Calculated properties

Free carriers (electrons) in double perovskite strontium magnesium molybdate [#87] was studied in HSE06 + SOC, where its S (300 K, doping 1e+18 cm⁻³) equals -628 μV/K, its S (300 K, doping 1e+19 cm⁻³) equals -431 μV/K, its S (300 K, doping 1e+20 cm⁻³) equals -241 μV/K and its S (300 K, doping 1e+21 cm⁻³) equals -97 μV/K.
Holes in Sr3Ga3Ge2TaO14 [#150] was studied in r2SCAN + SOC (remark: The holes are so heavy that they may hop rather than move in bands, which the calculation assumes), where its S (300 K, doping 1e+18 cm⁻³) equals 755 μV/K, its S (300 K, doping 1e+19 cm⁻³) equals 557 μV/K, its S (300 K, doping 1e+20 cm⁻³) equals 360 μV/K and its S (300 K, doping 1e+21 cm⁻³) equals 164 μV/K.
Free carriers (electrons) in Zn7P10 [#43] was studied in HSE06 + SOC, where its S (300 K, doping 1e+18 cm⁻³) equals -487 μV/K, its S (300 K, doping 1e+19 cm⁻³) equals -296 μV/K and its S (300 K, doping 1e+20 cm⁻³) equals -137 μV/K.
Within r2SCAN + SOC, free carriers (electrons) in Ba4AgAuO6 [#63] is found to have a S (300 K, doping 1e+18 cm⁻³) of -628 μV/K, a S (300 K, doping 1e+19 cm⁻³) of -430 μV/K, a S (300 K, doping 1e+20 cm⁻³) of -241 μV/K and a S (300 K, doping 1e+21 cm⁻³) of -90 μV/K.
Within r2SCAN + SOC, free carriers (electrons) in Ba6PtS5 [#12] is found to have a S (300 K, doping 1e+18 cm⁻³) of -697 μV/K, a S (300 K, doping 1e+19 cm⁻³) of -499 μV/K, a S (300 K, doping 1e+20 cm⁻³) of -303 μV/K and a S (300 K, doping 1e+21 cm⁻³) of -115 μV/K.
Electrons in LaTa7O19 [P-6c2] was studied in HSE06 + SOC, where its S (300 K, doping 1e+18 cm⁻³) equals -598 μV/K, its S (300 K, doping 1e+19 cm⁻³) equals -401 μV/K, its S (300 K, doping 1e+20 cm⁻³) equals -212 μV/K and its S (300 K, doping 1e+21 cm⁻³) equals -49 μV/K.
Within r2SCAN + SOC, electrons in BiSc3(BO3)4 [R32] is found to have a S (300 K, doping 1e+18 cm⁻³) of -648 μV/K, a S (300 K, doping 1e+19 cm⁻³) of -450 μV/K, a S (300 K, doping 1e+20 cm⁻³) of -260 μV/K and a S (300 K, doping 1e+21 cm⁻³) of -109 μV/K.
Within r2SCAN + SOC, holes in ordered Mg0.5Cd0.5Se [#115] is found to have a S (300 K, doping 1e+18 cm⁻³) of 535 μV/K, a S (300 K, doping 1e+19 cm⁻³) of 343 μV/K, a S (300 K, doping 1e+20 cm⁻³) of 176 μV/K and a S (300 K, doping 1e+21 cm⁻³) of 63 μV/K.
Holes in NaLaMgTeO6 [#11] was studied in r2SCAN + SOC, where its S (300 K, doping 1e+18 cm⁻³) equals 718 μV/K, its S (300 K, doping 1e+19 cm⁻³) equals 520 μV/K, its S (300 K, doping 1e+20 cm⁻³) equals 324 μV/K and its S (300 K, doping 1e+21 cm⁻³) equals 146 μV/K.
Free carriers (electrons) in Ba2Ti3O8 [#12] was studied in HSE06 + SOC, where its S (300 K, doping 1e+18 cm⁻³) equals -712 μV/K, its S (300 K, doping 1e+19 cm⁻³) equals -514 μV/K, its S (300 K, doping 1e+20 cm⁻³) equals -318 μV/K and its S (300 K, doping 1e+21 cm⁻³) equals -132 μV/K.
Holes in 2H-tungsten disulfide was studied in r2SCAN + SOC (remark: The undoped crystal's own electrons and holes change the coefficient by 10 μV/K or more up to 10¹⁸ per cm³ at 900 K, and the second set's often at heavier doping and lower temperature too. Those values hang on the gap, and on giving electrons and holes the same relaxation time. r2SCAN usually makes a gap too narrow. HSE06 gives these bands a gap of 1.60 eV), where its S (300 K, doping 1e+18 cm⁻³) equals 441 μV/K, its S (300 K, doping 1e+19 cm⁻³) equals 246 μV/K, its S (300 K, doping 1e+20 cm⁻³) equals 87 μV/K and its S (300 K, doping 1e+21 cm⁻³) equals 33 μV/K.
Within HSE06 + SOC, holes in MgBe2Te3 [Cc] is found to have a S (300 K, doping 1e+18 cm⁻³) of 450 μV/K, a S (300 K, doping 1e+19 cm⁻³) of 262 μV/K, a S (300 K, doping 1e+20 cm⁻³) of 109 μV/K and a S (300 K, doping 1e+21 cm⁻³) of 33 μV/K.